trigonal Ni2InS3 (P-3m1, trigonal)
functional: DFT-r2SCAN
Bader volume averaged over Ni sites: 10.9 Å³
Bader volume averaged over In sites: 18.8 Å³
Bader volume averaged over S sites: 20.3 Å³

rhombohedral BaSr2Al9 (R-3m, rhombohedral)
functional: DFT-r2SCAN
Bader volume averaged over Ba sites: 26.0 Å³
Bader volume averaged over Sr sites: 19.7 Å³
Bader volume averaged over Al sites: 22.8 Å³

monoclinic La7IrPt4 (Cm, monoclinic)
functional: DFT-r2SCAN
Bader volume averaged over La sites: 25.3 Å³
Bader volume averaged over Ir sites: 33.8 Å³
Bader volume averaged over Pt sites: 35.7 Å³

triclinic RbLiCuBr4 (P-1, triclinic)
functional: r²SCAN+U+rVV10
Bader volume averaged over Rb sites: 29.1 Å³
Bader volume averaged over Li sites: 3.9 Å³
Bader volume averaged over Cu sites: 13.8 Å³
Bader volume averaged over Br sites: 38.7 Å³

tetragonal Pd3CuZn2 (P4/mmm, tetragonal)
functional: DFT-r2SCAN
Bader volume averaged over Pd sites: 16.3 Å³
Bader volume averaged over Cu sites: 11.2 Å³
Bader volume averaged over Zn sites: 11.0 Å³

tetragonal PdCu12Au3 (P4/mmm, tetragonal)
functional: DFT-r2SCAN
Bader volume averaged over Pd sites: 15.7 Å³
Bader volume averaged over Cu sites: 11.3 Å³
Bader volume averaged over Au sites: 18.0 Å³

hexagonal La3S5 (P6_3/mcm, hexagonal)
functional: DFT-r2SCAN
Bader volume averaged over La sites: 20.1 Å³
Bader volume averaged over S sites: 26.3 Å³

Sr2NiIr3Sb4 (P-4m2)
functional: DFT-r2SCAN
Bader volume averaged over Sr sites: 18.4 Å³
Bader volume averaged over Ni sites: 16.4 Å³
Bader volume averaged over Ir sites: 25.4 Å³
Bader volume averaged over Sb sites: 22.6 Å³